Computed values

Within r²SCAN, In₃Ga₄P₄As₃ (R3m) (-4.5% (0001) biaxial strain) is found to have a calculated min. direct gap of 0.426 eV.
Within HSEsol, a (100) slab of SrZnAsF (~8 Å thick, outermost As replaced by Bi) is found to have a calculated min. direct gap of 0.682 eV.
C₈H₇BrO₂ (P-1) (+2% biaxial strain parallel to (001), zero out-of-plane strain) was studied in r2SCAN+D3(BJ), where its calculated min. direct gap equals 2.691 eV.
Al₂CO (P-4m2) was studied in GGA-PBEsol, where its calculated min. direct gap equals 1.256 eV.
BaC₂ (C2/c) was studied in HSE, where its calculated min. direct gap equals 3.590 eV.
Within HSEsol, the (100) Li₂BaSiTe₄ surface (I-42m) (film 7.5 angstroms in thickness) is found to have a calculated min. direct gap of 2.438 eV.
K₂Al₃ (I4/mmm) was studied in HSE, where its calculated min. direct gap equals 0.866 eV.
TeS₂ (P-3m1) was studied in HSE06+D3, where its calculated min. direct gap equals 1.032 eV.
the (100) Cs₃AuGe₄ surface (Pmmn) (film 7.1 angstroms in thickness) was studied in r²SCAN, where its calculated min. direct gap equals 1.119 eV.
CsNa₂RhCl₆ (R-3) (in the unit cell of CsAg₂RhCl₆) was studied in vdW-DF3-opt2, where its calculated min. direct gap equals 1.930 eV.
B3As2Sb (P3m1) (-2.25% biaxial strain in the (10-10) plane) was studied in HSE, where its calculated min. direct gap equals 2.149 eV.
Within DFT-LDA, PbSr₃S₄ (P4/mmm) is found to have a calculated min. direct gap of 1.215 eV.